DFT results

With harmonic phonons (r2SCAN+U, with PBEsol+U's Born charges), we obtain for Nd3Ni2O9Ta (P21/c) a high-to-low edge ratio of the lowest vibrational band gap in r2SCAN with a Hubbard U correction (1 if no gap exists) of 1.09, a zero-point energy (r2SCAN+U) of 59.5 meV atom⁻¹, a phonon entropy at 298 K calculated with r²SCAN+U of 322 J/(mol K) and a phonon heat capacity at 298 K in the harmonic approximation (r2SCAN+U) of 300 J/(mol K).
With r²SCAN, we obtain for Th7Ni3 (P63mc) an energy above the convex hull of 0.0 meV atom⁻¹, a cohesive energy per atom of 5.81 eV per atom, a total DOS at the Fermi energy of 1.08 per eV per atom, a γ_bare of 25.4 mJ/(mol K²), a mass density of 11.54 g/cm³ and a DFT+SOC formation energy of -0.272 eV per atom.
With r2SCAN+U+rVV10, we obtain for Cr2F12Mg (P-1) a constant-volume heat capacity at 50 K of 58 J/(mol K), a constant-volume heat capacity at 100 K of 134 J/(mol K), a constant-volume heat capacity at 200 K of 238 J/(mol K), a constant-volume heat capacity at 298 K of 292 J/(mol K), a constant-volume heat capacity at 600 K of 348 J/(mol K) and a constant-volume heat capacity at 1000 K of 364 J/(mol K).
With r2SCAN, harmonic, we obtain for Mn3N (P6322) a vibrational entropy S_vib at 298 K (r2SCAN) of 100.0 J/(mol K), a r2SCAN frequency of the highest-lying Γ phonon before the LO-TO correction of 555 cm^-1, a phonon ω_min (r2SCAN, negative if imaginary, else 0) of 0 cm^-1, a softest optical mode frequency at the Γ point (r2SCAN, negative for an unstable mode) of 127 cm^-1, an average phonon frequency (r2SCAN) of 258 cm^-1 and a zero-point energy (r2SCAN) of 48.0 meV atom⁻¹.
Calculations on Al2C2Hf3Ta (P3m1) with r²SCAN yield an energy above the convex hull of 38 meV atom⁻¹, a cohesive energy per atom of 6.91 eV per atom, a total DOS at the Fermi energy of 0.31 per eV per atom, a γ_bare of 5.84 mJ/(mol K²), a mass density of 10.39 g/cm³ and a DFT+SOC formation energy of -0.729 eV per atom.
Calculations on WRh (P4/nmm) with PBEsol+DMFT yield a Sommerfeld coefficient of 4.850 mJ/(mol K²).
With PBEsol+DMFT, we obtain for Al2Pt2Rh (C2/m) a Sommerfeld coefficient of 2.675 mJ/(mol K²).
With a learned potential, harmonic, at constant volume, without any electrons' part, on a structure that the potential relaxed and DFT didn't, we obtain for As15Cd12Mg5SbSr7 (P3m1) (element: Mg) a harmonic phonon heat capacity at 298 K calculated with a machine-learned potential of 960 J/(mol K).
With r²SCAN, we obtain for LaIr2Al10 (Cmcm) an energy above the convex hull of 0.0 meV atom⁻¹, a cohesive energy per atom of 4.78 eV per atom, a total DOS at the Fermi energy of 0.32 per eV per atom, a γ_bare of 9.6 mJ/(mol K²), a mass density of 6.15 g/cm³ and a DFT+SOC formation energy of -0.613 eV per atom.
With r²SCAN, we obtain for Ag2Mg3PdY3 (P-62m) an energy above the convex hull of 12 meV atom⁻¹, a cohesive energy per atom of 3.44 eV per atom, a total DOS at the Fermi energy of 0.97 per eV per atom, a γ_bare of 20.52 mJ/(mol K²) and a mass density of 5.32 g/cm³.
With r²SCAN, we obtain for NiRhSnTi (F-43m) an energy above the convex hull of 88 meV atom⁻¹, a cohesive energy per atom of 5.06 eV per atom, a total DOS at the Fermi energy of 0.86 per eV per atom, a γ_bare of 8.12 mJ/(mol K²), a mass density of 9.12 g/cm³ and a DFT+SOC formation energy of -0.544 eV per atom.
With r2SCAN+rVV10, we obtain for amorphous As42Ge18Te40 (remark: a learned potential made the glass) a S_vib(300 K) of 5.17 k_B per atom and a ZPE of 24.1 meV atom⁻¹.
With GGA-PBEsol, we obtain for OSeZr (P4/nmm) a lowest zone-center optical phonon frequency (negative if imaginary) of 148.3 cm^-1, an average linear CTE at 300 K of 8.917 ppm/°C, a linear thermal expansivity normal to the c-axis at 300 K of 7.942 ppm/°C, a c-axis coefficient of thermal expansion (CTE) at 300 K of 10.87 ppm/°C, an average Grüneisen parameter at 300 K of 1.760 and a Cp at 300 K of 64.92 J/(mol K).
Calculations on Ge2RuY2 (C2/m) with r²SCAN yield an energy above the convex hull of 1 meV atom⁻¹, a cohesive energy per atom of 5.34 eV per atom, a total DOS at the Fermi energy of 0.50 per eV per atom, a γ_bare of 5.85 mJ/(mol K²) and a mass density of 6.83 g/cm³.
With r²SCAN, we obtain for BiMg2O4 (Fd-3m) a S_vib(50 K) of 9.8 J/(mol K), a S_vib(100 K) of 32.2 J/(mol K), a S_vib(200 K) of 87.5 J/(mol K), a S_vib(298 K) of 137.9 J/(mol K), a S_vib(600 K) of 245.7 J/(mol K) and a S_vib(1000 K) of 331.8 J/(mol K).
With r²SCAN, we obtain for SrTiF6·2H2O (P21/c) a constant-volume heat capacity at 50 K of 56 J/(mol K), a constant-volume heat capacity at 100 K of 122 J/(mol K), a constant-volume heat capacity at 200 K of 200 J/(mol K), a constant-volume heat capacity at 298 K of 241 J/(mol K), a constant-volume heat capacity at 600 K of 287 J/(mol K) and a constant-volume heat capacity at 1000 K of 308 J/(mol K).
Calculations on a nanosheet of Se4TeV (C2/m) (3L) with PBEsol+DMFT yield a Sommerfeld coefficient of 41.514 mJ/(mol K²).
Calculations on MoP2Tc (P-6m2) with r2SCAN, harmonic, at constant volume yield a harmonic heat capacity CV at 298 K (r2SCAN) of 84.4 J/(mol K).
With PBEsol+DMFT, we obtain for MgNi4P2 (R-3m) a Sommerfeld coefficient of 11.515 mJ/(mol K²).
Calculations on α-Ti (P63/mmc) (-0.5% biaxial strain in the (11-20) plane) with PBEsol+DMFT yield a Sommerfeld coefficient of 2.693 mJ/(mol K²). When unstrained Ti (hex, P63/mmc) is measured, the Sommerfeld coefficient is 3.5 mJ/(mol K²).
With PBEsol+DMFT, we obtain for ordered Mo0.5W0.5Pt5 (C2/m) a Sommerfeld coefficient of 15.180 mJ/(mol K²).
Calculations on Ba3SiS5 (I4/mcm) with r2SCAN+rVV10 yield a S_vib(50 K) of 44.1 J/(mol K), a S_vib(100 K) of 120.6 J/(mol K), a S_vib(200 K) of 234.9 J/(mol K), a S_vib(298 K) of 313.2 J/(mol K), a S_vib(600 K) of 462.6 J/(mol K) and a S_vib(1000 K) of 575.1 J/(mol K).
With PBEsol+DMFT, we obtain for VSe2 (R3m) a Sommerfeld coefficient of 14.325 mJ/(mol K²).
With r²SCAN, we obtain for Ag2InMg8 (C2/m) an energy above the convex hull of 79 meV atom⁻¹, a cohesive energy per atom of 2.04 eV per atom, a total DOS at the Fermi energy of 0.36 per eV per atom, a γ_bare of 9.3 mJ/(mol K²) and a mass density of 3.60 g/cm³.